Simulation summary

1. tetragonal garnet CaGeO3, Ho_{Ca} defect, site 8c at 0 0 0, in the growth that favours it most: r2SCAN with HSE06 band edges (remark: further charges may be stable) formation energy (charge +1, Fermi level at VBM) -3.36 eV
2. MoTeO6 (R-3), O_{i} defect, in equilibrium with the phases into which the crystal would decompose: r2SCAN with HSE06 band edges formation energy (charge +4, Fermi level at VBM) -2.37 eV, formation energy (charge +3, Fermi level at VBM) -1.73 eV, formation energy (charge +2, Fermi level at VBM) -0.91 eV, formation energy (charge +1, Fermi level at VBM) 0.55 eV, formation energy (charge 0, Fermi level at VBM) 2.67 eV, formation energy (charge -1, Fermi level at VBM) 6.25 eV
3. Ba7Zr(BO3)6 (R-3), Zr_{Ba} defect, site 3a at 0 0 0, in the growth that favours it most: r2SCAN with HSE06 band edges (remark: further charges may be stable) formation energy (charge +2, Fermi level at VBM) -6.94 eV
4. Sr4Cu2O7 (P21/c), H_{i} defect, in equilibrium with the phases into which the crystal would decompose: r2SCAN with HSE06 band edges formation energy (charge +1, Fermi level at VBM) -0.52 eV, formation energy (charge 0, Fermi level at VBM) 0.99 eV, formation energy (charge -1, Fermi level at VBM) 3.85 eV
5. Na3SiSe4 (P21/c), F_{Se} defect, site 4e at 0.34 0.23 0.44, in the growth that favours it most: r2SCAN+rVV10 with HSE06 band edges (remark: further charges may be stable) formation energy (charge +1, Fermi level at VBM) -0.07 eV
6. CaH2P2O7 (C2/c), C_{O} defect, site 4e at 0 0.53 0.25, in the growth that favours it most: r2SCAN with HSE06 band edges (remark: further charges may be stable) formation energy (charge +1, Fermi level at VBM) 3.18 eV, formation energy (charge 0, Fermi level at VBM) 5.97 eV, formation energy (charge -1, Fermi level at VBM) 9.13 eV
7. Bi3O2S3 (I4/mmm), H_{i} defect, in the growth that favours it most: r2SCAN+rVV10 with HSE06 band edges formation energy (charge +1, Fermi level at VBM) 0.39 eV, formation energy (charge 0, Fermi level at VBM) 1.23 eV, formation energy (charge -1, Fermi level at VBM) 2.74 eV
8. ZnAu2F8 (P21/c), In on Zn's site, in the growth that favours it most: r2SCAN with HSE06 band edges (remark: further charges may be stable) formation energy (charge +1, Fermi level at VBM) -1.55 eV, formation energy (charge 0, Fermi level at VBM) 0.91 eV, formation energy (charge -1, Fermi level at VBM) 4.92 eV
9. Y2O2Te (I4/mmm), F_{Te} defect, in the growth that favours it most: r2SCAN with HSE06 band edges formation energy (charge +1, Fermi level at VBM) -1.26 eV, formation energy (charge 0, Fermi level at VBM) 0.35 eV
10. LiTbSe2 (R-3m), Sm_{Tb} defect, in the growth that favours it most: r2SCAN with HSE06 band edges formation energy (charge 0, Fermi level at VBM) 0.04 eV
11. MgCd4Te5 (R3m), Cr on Mg's site, in the growth that favours it most: r2SCAN+rVV10 with HSE06 band edges formation energy (charge +1, Fermi level at VBM) 0.58 eV, formation energy (charge 0, Fermi level at VBM) 0.92 eV, formation energy (charge -1, Fermi level at VBM) 2.25 eV
12. MgZn2Se3 (Cc), Mg vacancy, in the growth that favours it most: r2SCAN with HSE06 band edges formation energy (charge +2, Fermi level at VBM) 1.15 eV, formation energy (charge -1, Fermi level at VBM) 2.73 eV, formation energy (charge -2, Fermi level at VBM) 4.13 eV